crystal  symmetry  case  method  remark  barrier to splitting gaseous CO by a learned potential, which relaxed the structures [eV]  barrier to splitting adsorbed CO by a learned potential, which relaxed the structures [eV]  transition-state energy for splitting CO by a learned potential, which relaxed the structures [eV]  energy of CO's fragments side by side by a learned potential, which relaxed the structures [eV]
tetragonal WSi2  I4/mmm  (110) surface  PET-MAD, on structures that it relaxed and DFT didn't  on (110), next to Si and W  0.07  2.57  0.07  -1.35